Q: What does r2SCAN+rVV10 give for Ti3ScSe6S2 (P-3m1)?
A: The unit-cell volume (12 atoms) is 261.0 Å³ and the volume per atom is 21.75 Å³.

Q: What does DFT (PBE) give for Cs5Sr2As3 (I4/mmm)?
A: The volume of the unit cell (Z = 2) is 867.6 Å³.

Task: estimate the DFT (PBEsol) result for In4Al4Cr3 (Cm) (remark: not the ground state).
Answer: unit cell volume (22 atoms) 370.5 Å³ and volume per atom 16.84 Å³

Q: What does DFT (PBEsol) give for PdPtSi2 (Pmn21)?
A: The cell volume V (Z = 2) is 117.8 Å³ and the volume per atom is 14.72 Å³.

Task: estimate the DFT (r2SCAN) result for PuRb2O4 (I4/mmm).
Answer: unit cell volume 259.4 Å³ and number of formula units Z 2

Q: What does EAM (force field) give for TiAu2 (Cmcm)?
A: The conventional cell volume (Z = 4) is 211.9 Å³ and the volume per atom is 17.66 Å³.

Q: What does DFT (r2SCAN) give for Am2ClF6 (C2/m)?
A: The volume of the unit cell (Z = 2) is 273.4 Å³ and the volume per atom is 15.19 Å³.

Q: What does CAM-B3LYP give for cadmium sulfide (CdS) (I4/m)?
A: The cell volume is 488.3 Å³ and the number of atoms in the cell is 16.

Task: estimate the DFT (LDA) result for 2H-tungsten disulfide.
Answer: volume of the unit cell 101.4 Å³ and number of atoms in the cell 6

Task: estimate the MACE-MPA-0 (machine-learned potential) result for GaCoMnTi (F-43m).
Answer: cell volume V 203.9 Å³ and number of atoms in the cell 16

Task: estimate the r2SCAN+rVV10 result for Bi2PtCa6 (P-62m).
Answer: volume of the conventional unit cell 271.4 Å³ and number of atoms in the cell 9

Task: estimate the r2SCAN+rVV10 result for FePdSnGeS4 (P21).
Answer: cell volume 1127 Å³ and number of atoms in the cell 64

Q: What does DFT (PBEsol) give for BiLa4Mg4Sb3O2 (Amm2)?
A: The cell volume V (28 atoms) is 646.8 Å³.

Task: estimate the r2SCAN+D3(BJ) result for Ge2S2TeSe (Pmc21).
Answer: conventional cell volume 274.9 Å³, number of atoms in the cell 12 and volume per atom 22.91 Å³

Task: estimate the r2SCAN+rVV10 result for Bi2GaLiRb2 (Ibam).
Answer: volume of the conventional unit cell (24 atoms) 807.4 Å³

Q: What does DFT (r2SCAN) give for PdLaSb2 (P4/nmm)?
A: The unit-cell volume (8 atoms) is 208.3 Å³.

Q: What does DFT (PBEsol) give for cubic elpasolite InKCs2Cl6?
A: The unit cell volume is 1291 Å³ and the number of atoms in the cell is 40.

Q: What does DFT (r2SCAN) give for Ni9ThSi4 (I4/mcm)?
A: The unit cell volume (Z = 4) is 683.8 Å³.

Q: What does DFT (r2SCAN) give for Cu4TeSe5 (Pmmn)?
A: The cell volume V is 419.2 Å³ and the number of formula units Z is 2.

Q: What does rev-vdW-DF2 give for Sn2WSe6 (C2/m)?
A: The unit-cell volume is 443.8 Å³ and the number of formula units Z is 2.

Task: estimate the DFT (PBEsol) result for NbWCN (P3m1).
Answer: unit cell volume 42.22 Å³ and number of formula units Z 1

Task: estimate the DFT (PBE) result for Ni5Pt (Cmmm).
Answer: conventional cell volume 141.1 Å³ and number of formula units Z 2

Q: What does SevenNet-l3i5 (machine-learned potential) give for CaTiO3 (R3m)?
A: The cell volume V (hexagonal axes, Z = 3) is 179.6 Å³.

Q: What does DFT (r2SCAN) give for CsClF2 (Pnnm) (remark: doubtful: it relaxed to a cell whose proportions differ from the given one's by over 8%)?
A: The unit-cell volume (Z = 2) is 211.1 Å³ and the volume per atom is 26.39 Å³.

Task: estimate the MACE-MPA-0 (machine-learned potential) result for Ga2Al2B2Sb5P (C2).
Answer: unit cell volume 574.5 Å³ and number of atoms in the cell 24

Task: estimate the rVV10 result for C3H5As3O8 (Cmc21).
Answer: unit cell volume 874.0 Å³ and number of atoms in the cell 76

Task: estimate the DFT (PBE) result for Pb4Pd (Ccce).
Answer: cell volume V 583.9 Å³ and number of formula units Z 4

Q: What does DFT (PBE) give for AlGaN2 (P3m1)?
A: The volume of the unit cell is 44.89 Å³, the number of formula units Z is 1 and the volume per atom is 11.22 Å³.

Q: What does SevenNet-0 (machine-learned potential) give for Pt5Ge2Si3 (P4/mmm) (remark: doubtful: it relaxed to a cell whose proportions differ from the given one's by over 8%)?
A: The volume of the conventional unit cell is 156.0 Å³ and the number of formula units Z is 1.

Task: estimate the MACE-MPA-0+D3(BJ) (machine-learned potential) result for ZrSrP2O8 (C2/m).
Answer: unit cell volume 339.7 Å³, number of formula units Z 2 and volume per atom 14.15 Å³

Q: What does r2SCAN+U give for SrMnAs2O8 (P-3)?
A: The unit cell volume (12 atoms) is 152.3 Å³.

Q: What does PBE+U give for Fe2RbCs5O5 (Cm)?
A: The unit-cell volume (Z = 2) is 703.3 Å³.